compound  symmetry  functional  result
tetragonal Sn8Bi  I4/mmm  DFT-r2SCAN  ħω_p (intraband, unscreened) 9.48 eV; minimum unscreened plasma energy over polarizations 8.99 eV; position of the lowest plasmon resonance 13.21 eV; −ε1/ε2 at 633 nm 1.8; solar absorptivity of the opaque material 13 %; T_lum (film thickness 10 nm) 12 %
tetragonal ZnInGa5  P4/mmm  DFT-r2SCAN  ħω_p (intraband, unscreened) 9.07 eV; minimum unscreened plasma energy over polarizations 8.48 eV; position of the lowest plasmon resonance 12.97 eV; −ε1/ε2 at 633 nm 1.9; solar absorptivity of the opaque material 12 %; T_lum (film thickness 10 nm) 9 %
tetragonal MgTi  P4/nmm  DFT-r2SCAN  ħω_p (intraband, unscreened) 3.56 eV; minimum unscreened plasma energy over polarizations 2.61 eV; position of the lowest plasmon resonance 12.49 eV; −ε1/ε2 at 633 nm 0.03; solar absorptivity of the opaque material 36 %; T_lum (film thickness 10 nm) 14 %
orthorhombic IrCu2Zn8  Immm  DFT-r2SCAN  ħω_p (intraband, unscreened) 5.77 eV; minimum unscreened plasma energy over polarizations 4.49 eV; position of the lowest plasmon resonance 13.89 eV; −ε1/ε2 at 633 nm 0.61; solar absorptivity of the opaque material 33 %; T_lum (film thickness 10 nm) 25 %
tetragonal Mg4ZnIn4  I4/mmm  DFT-r2SCAN  ħω_p (intraband, unscreened) 7.70 eV; minimum unscreened plasma energy over polarizations 7.50 eV; position of the lowest plasmon resonance 11.40 eV; −ε1/ε2 at 633 nm 1.8; solar absorptivity of the opaque material 13 %; T_lum (film thickness 10 nm) 14 %
tetragonal ZnAl  P4/nmm  DFT-r2SCAN  ħω_p (intraband, unscreened) 10.40 eV; minimum unscreened plasma energy over polarizations 9.02 eV; position of the lowest plasmon resonance 14.36 eV; −ε1/ε2 at 633 nm 0.62; solar absorptivity of the opaque material 13 %; T_lum (film thickness 10 nm) 8 %
monoclinic Nb5Ru6In  P2/m  DFT-r2SCAN  ħω_p (intraband, unscreened) 3.06 eV; minimum unscreened plasma energy over polarizations 2.48 eV; position of the lowest plasmon resonance 23.20 eV; solar absorptivity of the opaque material 40 %; T_lum (film thickness 10 nm) 12 %; width of the hyperbolic region 0.00 eV
tetragonal SrIr4P3  P4/mmm  DFT-r2SCAN  ħω_p (intraband, unscreened) 4.39 eV; minimum unscreened plasma energy over polarizations 3.17 eV; position of the lowest plasmon resonance 19.25 eV; solar absorptivity of the opaque material 50 %; T_lum (film thickness 10 nm) 25 %; width of the hyperbolic region 0.00 eV
orthorhombic Nb3Ru5  Cmmm  DFT-r2SCAN  ħω_p (intraband, unscreened) 4.58 eV; minimum unscreened plasma energy over polarizations 4.17 eV; position of the lowest plasmon resonance 10.98 eV; solar absorptivity of the opaque material 38 %; T_lum (film thickness 10 nm) 9 %; width of the hyperbolic region 0.00 eV
MgHf3Zn4  Pmmm  DFT-r2SCAN  ħω_p (intraband, unscreened) 3.09 eV; minimum unscreened plasma energy over polarizations 2.78 eV; position of the lowest plasmon resonance 15.20 eV; solar absorptivity of the opaque material 43 %; T_lum (film thickness 10 nm) 20 %; width of the hyperbolic region 0.00 eV
rhombohedral Y4NiRh2  R-3m  DFT-r2SCAN  ħω_p (intraband, unscreened) 4.00 eV; minimum unscreened plasma energy over polarizations 3.84 eV; position of the lowest plasmon resonance 11.25 eV; −ε1/ε2 at 633 nm 0.25; solar absorptivity of the opaque material 45 %; T_lum (film thickness 10 nm) 38 %
orthorhombic Ca2Co2SiC  Immm  DFT-r2SCAN  ħω_p (intraband, unscreened) 3.65 eV; minimum unscreened plasma energy over polarizations 0.73 eV; position of the lowest plasmon resonance 13.75 eV; solar absorptivity of the opaque material 51 %; T_lum (film thickness 10 nm) 38 %; width of the hyperbolic region 0.56 eV
monoclinic MgAg2Ga2  C2/m  DFT-r2SCAN  ħω_p (intraband, unscreened) 7.38 eV; minimum unscreened plasma energy over polarizations 6.36 eV; position of the lowest plasmon resonance 10.93 eV; −ε1/ε2 at 633 nm 0.90; solar absorptivity of the opaque material 21 %; T_lum (film thickness 10 nm) 18 %
tetragonal ScTaAg  P4/nmm  DFT-r2SCAN  ħω_p (intraband, unscreened) 3.59 eV; position of the lowest plasmon resonance 11.78 eV; solar absorptivity of the opaque material 46 %; T_lum (film thickness 10 nm) 22 %; width of the hyperbolic region 0.00 eV; average interband contribution to Im(ε) in the 800–2500 nm range 25
hexagonal Sc6IrSb2  P-62m  DFT-r2SCAN  ħω_p (intraband, unscreened) 1.91 eV; minimum unscreened plasma energy over polarizations 1.39 eV; position of the lowest plasmon resonance 14.97 eV; solar absorptivity of the opaque material 52 %; T_lum (film thickness 10 nm) 42 %; width of the hyperbolic region 0.00 eV
tetragonal La2CoInSn  P4/mmm  DFT-r2SCAN  ħω_p (intraband, unscreened) 3.44 eV; minimum unscreened plasma energy over polarizations 2.56 eV; position of the lowest plasmon resonance 12.36 eV; solar absorptivity of the opaque material 43 %; T_lum (film thickness 10 nm) 23 %; width of the hyperbolic region 0.00 eV
Y2PtGe  P21/m  DFT-r2SCAN  ħω_p (intraband, unscreened) 2.14 eV; minimum unscreened plasma energy over polarizations 0.99 eV; position of the lowest plasmon resonance 14.39 eV; solar absorptivity of the opaque material 48 %; T_lum (film thickness 10 nm) 27 %; width of the hyperbolic region 0.00 eV
VRh5Zn2  I4/mmm  DFT-r2SCAN  ħω_p (intraband, unscreened) 4.13 eV; minimum unscreened plasma energy over polarizations 4.06 eV; position of the lowest plasmon resonance 21.69 eV; −ε1/ε2 at 633 nm 0.26; solar absorptivity of the opaque material 29 %; T_lum (film thickness 10 nm) 9 %
orthorhombic NbNi2TeSe  Pnma  r2SCAN+rVV10  ħω_p (intraband, unscreened) 2.65 eV; minimum unscreened plasma energy over polarizations 0.63 eV; position of the lowest plasmon resonance 18.96 eV; solar absorptivity of the opaque material 51 %; T_lum (film thickness 10 nm) 29 %; width of the hyperbolic region 0.02 eV
tetragonal Sc3Pd2In  P4/mmm  DFT-r2SCAN  ħω_p (intraband, unscreened) 5.14 eV; minimum unscreened plasma energy over polarizations 4.64 eV; position of the lowest plasmon resonance 11.78 eV; −ε1/ε2 at 633 nm 0.25; solar absorptivity of the opaque material 45 %; T_lum (film thickness 10 nm) 41 %
tetragonal ScNbPd14  P4/mmm  DFT-r2SCAN  ħω_p (intraband, unscreened) 3.88 eV; minimum unscreened plasma energy over polarizations 3.36 eV; position of the lowest plasmon resonance 8.48 eV; −ε1/ε2 at 633 nm 0.25; solar absorptivity of the opaque material 35 %; T_lum (film thickness 10 nm) 16 %
tetragonal Ti8IrPd3  P4/mmm  DFT-r2SCAN  ħω_p (intraband, unscreened) 3.95 eV; minimum unscreened plasma energy over polarizations 2.62 eV; position of the lowest plasmon resonance 11.22 eV; −ε1/ε2 at 633 nm 0.05; solar absorptivity of the opaque material 40 %; T_lum (film thickness 10 nm) 17 %
tetragonal LaNiRuAs2  P4/nmm  DFT-r2SCAN  ħω_p (intraband, unscreened) 3.58 eV; minimum unscreened plasma energy over polarizations 2.75 eV; position of the lowest plasmon resonance 16.74 eV; solar absorptivity of the opaque material 49 %; T_lum (film thickness 10 nm) 26 %; width of the hyperbolic region 0.00 eV
orthorhombic Y6Zn5Al  Cmmm  DFT-r2SCAN  ħω_p (intraband, unscreened) 3.50 eV; position of the lowest plasmon resonance 12.87 eV; solar absorptivity of the opaque material 47 %; T_lum (film thickness 10 nm) 24 %; width of the hyperbolic region 0.00 eV; average interband contribution to Im(ε) in the 800–2500 nm range 14
tetragonal ScTiP  P4/nmm  DFT-r2SCAN  ħω_p (intraband, unscreened) 3.44 eV; minimum unscreened plasma energy over polarizations 2.32 eV; position of the lowest plasmon resonance 18.06 eV; solar absorptivity of the opaque material 50 %; T_lum (film thickness 10 nm) 33 %; width of the hyperbolic region 0.00 eV
trigonal Y3RhCu2  P-3m1  DFT-r2SCAN  ħω_p (intraband, unscreened) 5.15 eV; minimum unscreened plasma energy over polarizations 5.04 eV; position of the lowest plasmon resonance 11.92 eV; −ε1/ε2 at 633 nm 0.44; solar absorptivity of the opaque material 41 %; T_lum (film thickness 10 nm) 45 %
hexagonal LaPtCu  P-6m2  DFT-r2SCAN  ħω_p (intraband, unscreened) 3.79 eV; minimum unscreened plasma energy over polarizations 3.34 eV; position of the lowest plasmon resonance 7.27 eV; solar absorptivity of the opaque material 46 %; T_lum (film thickness 10 nm) 24 %; width of the hyperbolic region 0.00 eV
monoclinic ZrCr5P3  P2_1/m  DFT-r2SCAN  ħω_p (intraband, unscreened) 1.46 eV; minimum unscreened plasma energy over polarizations 0.83 eV; position of the lowest plasmon resonance 21.15 eV; solar absorptivity of the opaque material 44 %; T_lum (film thickness 10 nm) 20 %; width of the hyperbolic region 0.00 eV
monoclinic BaMg11Zn  C2/m  DFT-r2SCAN  ħω_p (intraband, unscreened) 4.11 eV; minimum unscreened plasma energy over polarizations 3.54 eV; position of the lowest plasmon resonance 10.26 eV; −ε1/ε2 at 633 nm 1.5; solar absorptivity of the opaque material 20 %; T_lum (film thickness 10 nm) 22 %
monoclinic TiSbS4  C2/m  r2SCAN+rVV10  ħω_p (intraband, unscreened) 2.86 eV; minimum unscreened plasma energy over polarizations 0.97 eV; position of the lowest plasmon resonance 0.88 eV; interband threshold energy Eib 0.89 eV; width of the transparency window above the plasmon 0.00 eV; solar absorptivity of the opaque material 66 %
HfAuGa2  P4/mmm  DFT-r2SCAN  ħω_p (intraband, unscreened) 5.52 eV; minimum unscreened plasma energy over polarizations 5.26 eV; position of the lowest plasmon resonance 14.24 eV; solar absorptivity of the opaque material 41 %; T_lum (film thickness 10 nm) 19 %; width of the hyperbolic region 0.00 eV
hexagonal YRh3  P6_3/mmc  DFT-r2SCAN  ħω_p (intraband, unscreened) 3.78 eV; minimum unscreened plasma energy over polarizations 3.32 eV; position of the lowest plasmon resonance 10.14 eV; −ε1/ε2 at 633 nm 0.41; solar absorptivity of the opaque material 32 %; T_lum (film thickness 10 nm) 17 %